Simulation summary

| compound | symmetry | method | result |
|---|---|---|---|
| MgCdTe2 | P-4m2 | PET-MAD-S 1.6 (machine-learned potential) | cell volume 137.6 Å³; number of formula units Z 1 |
| iron monosilicide | Pm-3m | GGA-PBE | cell volume 20.99 Å³; number of atoms in the cell 2 |
| Gd7Sc8VO16 | R-3m | r²SCAN | cell volume (hexagonal axes) 1623 Å³; number of formula units Z 3 |
| Ti4Cr2Ge5 | Ibam | GGA-PBE | cell volume 657.4 Å³; number of formula units Z 4 |
| CsKNa2Mg4Bi4 | I4mm | r²SCAN | cell volume 824.0 Å³; number of atoms in the cell 24 |
| xenotime-type holmium orthoarsenate | - | r²SCAN | cell volume (24 atoms) 309.8 Å³; volume per atom 12.91 Å³ |
| thallium metal | P63/mmc | GGA-PBE | cell volume 63.01 Å³; number of atoms in the cell 2 |
| Co3Pd2 | C2/m | EAM (force field) | cell volume (Z = 2) 128.2 Å³ |